monoclinic PmHoO2Te [P2_1/m, monoclinic] was studied in r2SCAN, where its energy separation ΔE to the next valence band equals 0.24 eV.
tetragonal Ag2HgCl4 [I-4, tetragonal] was studied in r2SCAN+rVV10, where its energy separation ΔE to the next valence band equals 0.23 eV.
HoInSe2 [R-3m] was studied in r2SCAN+rVV10, where its energy separation ΔE to the next valence band equals 1.57 eV.
Within r2SCAN, orthorhombic LaBi3O4Cl4 [Amm2, orthorhombic] is found to have an energy separation ΔE to the next valence band of 0.05 eV.